Simulation summary

Mg$_4$SiS$_6$ in Cc, No. 9 was studied in r2SCAN, where its unit cell volume (Z = 4) equals 949.5 Å³.
Within MACE-MPA-0 (machine-learned potential), InSn in P-6m2, No. 187 is found to have a unit cell volume of 165.2 Å³ and a number of formula units Z of 3.